Simulation summary

We ran r2SCAN shifted to the HSE06 gap on Eu5Ru2O12 (space group C2/m, No. 12) and found that its principal index of refraction at λ = 589 nm with vibration direction 41° from c is 2.70, its n(589 nm) at 41° from the b axis is 3.11 and its refractive index at 589 nm for light polarized almost perpendicular to the bc plane is 3.21.